DFT results

Formula & Space group & Method & Remark & Result & experimental value \\
\hline
alpha-Ga2O3 & R-3c & r2SCAN & - & theoretical least direct gap 3.81 eV & smallest direct gap = 5.3 eV (α (corundum)) \\
rhombohedral AgBiS2 (silver bismuth sulphide) & R-3m, rhombohedral & r2SCAN+rVV10 & - & theoretical least direct gap 1.49 eV & - \\
cubic NaZnP & P2_13, cubic & HSEsol & - & theoretical least direct gap 2.22 eV; density 3.21 g/cm³; energy above competing phases 78 meV/atom & - \\
CsLiPt & P4/nmm & HSE06 & - & theoretical least direct gap 1.47 eV & - \\
rhombohedral Na2SnTeO6 & R-3, rhombohedral & HSE06 & - & theoretical least direct gap 2.86 eV; density 5.61 g/cm³; energy above competing phases 72 meV/atom & - \\
monoclinic MnCl (manganese(I) chloride) & P2_1/m, monoclinic & r2SCAN+U+rVV10 & - & theoretical least direct gap 2.00 eV & - \\
CaB2H6 & R-3 & r2SCAN & - & theoretical least direct gap 4.66 eV & - \\
monoclinic Rb4Na2Pd3H6 & C2/m, monoclinic & HSE06 & - & theoretical least direct gap 1.13 eV & - \\
cubic perovskite RbHgF3 & Pm-3m & HSE06 & - & theoretical least direct gap 5.28 eV & - \\
rhombohedral Rb3TbCl6 & R3, rhombohedral & HSE06 & 4f levels left out & theoretical least direct gap 6.59 eV & - \\
hexagonal LiBa(CO3)F & P-6c2, hexagonal & HSE06+D3 & - & theoretical least direct gap 6.30 eV; density 4.17 g/cm³; energy above competing phases 48 meV/atom & - \\
orthorhombic Na2CuBi & Cmcm, orthorhombic & r2SCAN & - & theoretical least direct gap 0.78 eV & - \\
triclinic CdZn(SCN)4 (cadmium zinc thiocyanate) & P-1, triclinic & r2SCAN & - & theoretical least direct gap 3.85 eV & - \\
orthorhombic SnCl2·H2O & P2_12_12_1, orthorhombic & HSE06 & - & theoretical least direct gap 4.54 eV; theoretical band gap with spin-orbit coupling 4.12 eV & - \\
tetragonal NaMnP & P4/nmm, tetragonal & HSE06 & - & theoretical least direct gap 2.18 eV; density 3.08 g/cm³ & density = 3.13 g/cm³ (Cu2Sb type, measured density) \\
rhombohedral LiUTe2 & R-3m, rhombohedral & HSE06 & - & theoretical least direct gap 0.62 eV; density 6.83 g/cm³ & - \\
BaSiF6 & R-3m & HSE06 & - & theoretical least direct gap 10.30 eV & - \\
CsCu2NbTe4 & Ama2 & HSE06 & - & theoretical least direct gap 1.76 eV & - \\
monoclinic K3CeF6 & P2_1/c, monoclinic & r2SCAN+U & - & theoretical least direct gap 2.36 eV & - \\
tetragonal LiYSe2 & I4_1/amd, tetragonal & HSE06 & - & theoretical least direct gap 2.41 eV & - \\
monoclinic PbCdP2Se6 & P2_1, monoclinic & r2SCANh & - & theoretical least direct gap 2.43 eV; density 5.31 g/cm³ & - \\
orthorhombic Sr2BiO2(AsO4) & Cmc2_1, orthorhombic & HSE06 & - & theoretical least direct gap 4.31 eV & - \\
cubic LiTaIrIn & F-43m, cubic & HSE06 & - & theoretical least direct gap 1.97 eV & - \\
Li2TiS3 & C2/c & HSE06 & - & theoretical least direct gap 2.00 eV & - \\